DFT results

Task: estimate the r2SCAN result for rhombohedral Ag6In intermetallic [No. 148].
Answer: cell volume (hexagonal axes, Z = 3) 379.7 Å³